Computed values

Compound	Space group	Method	Enthalpy of formation [eV per atom]
NdCrTeO6	P-31c	r2SCAN+U	-2.37